Computed values

We ran BEEF-vdW on AgPd₄W [Pmmm] and found that its unit cell volume is 95.91 Å³, its number of atoms in the cell is 6 and its volume per atom is 15.98 Å³.